Task: estimate the r2SCAN+rVV10 result for C7H8O2 (space group P21/c).
Answer: atomic volume 8.3 Å³/atom